Computed values

LuNi3Si7 [R-3c] / PBE / cell volume (hexagonal axes, Z = 6): 908.8 Å³
ZrNi8Zn3 [No. 156] / r2SCAN / cell volume: 146.9 Å³ / number of formula units Z: 1 / volume per atom: 12.24 Å³
Gd2SnO4 [No. 11] / r2SCAN+rVV10 / volume of the unit cell: 241.5 Å³ / number of atoms in the cell: 14
Hf2ZrTiN4 [No. 99] / PET-OMat-S (machine-learned potential) / unit cell volume: 91.03 Å³ / number of formula units Z: 1
Au2InSn [No. 160] / PBEsol / unit cell volume (hexagonal axes, 12 atoms): 269.8 Å³
TaWMo [No. 107] / PBE / volume of the conventional unit cell (Z = 2): 99.29 Å³
TlAlPAs [No. 115] / LDA / conventional cell volume: 194.0 Å³ / number of formula units Z: 2
Sc2Al2S2F7 [No. 139] / r2SCAN / volume of the unit cell (Z = 2): 366.6 Å³
Cu8Cd7PdAl8S24 [Cm] / r2SCANh / conventional cell volume: 1950 Å³ / number of atoms in the cell: 96
LiSi3As3 [Pbam] / r2SCAN+rVV10 / unit cell volume: 633.1 Å³ / number of atoms in the cell: 28
GeBi2Se2Te2 [R-3m] / PET-OMAD-S (machine-learned potential) (remark: doubtful: it relaxed to a cell whose proportions differ from the given one's by over 8%) / unit-cell volume (hexagonal axes): 575.3 Å³ / number of atoms in the cell: 21 / volume per atom: 27.39 Å³
α-Ga2O3 [R-3c] / MACE-MPA-0 (machine-learned potential) / unit cell volume (hexagonal axes, Z = 6): 298.8 Å³
Mn2Cu3Ge [No. 194] / SevenNet-0 (machine-learned potential) (remark: not the ground state) / unit cell volume: 161.8 Å³ / number of atoms in the cell: 12
LiCuMnSe2 [No. 10] / r2SCAN / cell volume V (10 atoms): 187.4 Å³
UAsN [No. 129] / r2SCAN / unit-cell volume: 99.84 Å³ / number of formula units Z: 2
La2Cu2I [No. 187] / MACE-MPA-0 (machine-learned potential) / unit cell volume: 141.1 Å³ / number of atoms in the cell: 5
CaYNi4 [No. 216] / PBE / volume of the conventional unit cell: 370.8 Å³ / number of formula units Z: 4
Ga2Al5N7 [No. 12] / PET-MAD-S 1.6+D3(BJ) (machine-learned potential) / unit cell volume: 237.1 Å³ / number of atoms in the cell: 28
TaGe [No. 216] / PBEsol / volume of the unit cell: 193.1 Å³ / number of formula units Z: 4
CdZn5 [No. 187] / PBEsol / volume of the unit cell: 92.16 Å³ / number of formula units Z: 1
Co5Ag3 [No. 65] / LDA / unit cell volume: 197.6 Å³ / number of atoms in the cell: 16
K2BaSrAs2 [No. 187] / r2SCAN+rVV10 / volume of the unit cell: 186.8 Å³ / number of formula units Z: 1 / volume per atom: 31.14 Å³
HfZrTi2N4 [No. 65] / PET-OMAD-S (machine-learned potential) / conventional cell volume (16 atoms): 168.8 Å³ / volume per atom: 10.55 Å³
Mg7Be16Sb2Te23 [No. 1] / HSEsol / unit cell volume (48 atoms): 1221 Å³
ordered Cd0.8Hg0.2Te [No. 44] / MACE-MPA-0 (machine-learned potential) / cell volume V (20 atoms): 737.2 Å³ / volume per atom: 36.86 Å³
CuO2 [No. 227] / MACE-MPA-0 (machine-learned potential) / cell volume (48 atoms): 557.7 Å³
SrNiSn2Si [I4mm] / PET-OMat-S (machine-learned potential) / volume of the conventional unit cell: 223.5 Å³ / number of formula units Z: 2
La3YIn4S12 [No. 6] / MS0 / volume of the unit cell (Z = 1): 467.0 Å³
Fe2Ni3 [No. 12] / PBE / unit cell volume: 112.4 Å³ / number of formula units Z: 2
PtBe [P213] / r2SCAN / conventional cell volume (Z = 4): 94.56 Å³ / volume per atom: 11.82 Å³
Pb2Cd3SnTe6 [No. 156] / PBEsol / conventional cell volume: 356.2 Å³ / number of formula units Z: 1 / volume per atom: 29.68 Å³
CClN [No. 59] / LDA / conventional cell volume: 103.6 Å³ / number of formula units Z: 2